Calculated properties

Q: What does TM give for RuPdCo (P3m1) (remark: doubtful: it includes the strain energy of another functional's geometry)?
A: The enthalpy of formation is 0.12 eV per atom.

Task: estimate the r²SCAN+rVV10 result for Ga3Br5 (gallium bromide) (C2/m).
Answer: enthalpy of formation -0.77 eV per atom

Task: estimate the r²SCAN result for HfTiMoPt (F-43m).
Answer: enthalpy of formation -0.66 eV per atom

Q: What does r²SCAN0 give for Hf2TiO6 (hafnium titanium oxide) (P42/mnm)?
A: The enthalpy of formation is -3.67 eV per atom.

Task: estimate the r²SCAN+U result for ganomalite (Ca5MnO33Pb9Si9).
Answer: enthalpy of formation -2.67 eV per atom

Task: estimate the optB88-vdW result for Ba3V2O8 (R-3m).
Answer: enthalpy of formation -3.18 eV per atom

Task: estimate the HSE result for Ba2ZrTaO6 (Fm-3m).
Answer: enthalpy of formation -3.17 eV per atom

Q: What does r²SCAN give for the Pd-Au-Zn compound Pd5Au2Zn2 (C2/m)?
A: The enthalpy of formation is -0.31 eV per atom.

Q: What does rVV10 give for Br3Cl2In3Tl2 (Cm) (remark: doubtful: it includes the strain energy of another functional's geometry)?
A: The enthalpy of formation is -1.00 eV per atom.

Q: What does r²SCAN+rVV10 give for Pd2S3 (palladium sulfide) (Cmcm)?
A: The enthalpy of formation is -0.32 eV per atom.

Task: estimate the PET-OMAD-S (machine-learned potential) result for CN2Nb2Ti (I4mm).
Answer: enthalpy of formation -1.26 eV per atom

Q: What does MACE-MPA-0 (machine-learned potential) give for Pb3Te4 (lead telluride) (C2/m)?
A: The enthalpy of formation is -0.31 eV per atom.